Simulation summary

- MgTiPtGa (space group F-43m): r2SCAN meta-GGA bulk modulus 132 GPa
- ScZrAl (space group I4mm): r2SCAN meta-GGA bulk modulus 87 GPa